Computed values

AgHgSI (space group P2_12_12_1, no. 19), tellurium substitutional on iodine, substitution level 1/8 | DFT-HSE06 | ΔE_sub 2.02 eV
ZrMoN2 (space group Pnma), (112) surface | DFT-r2SCAN | surface formation energy 2.01 J/m^2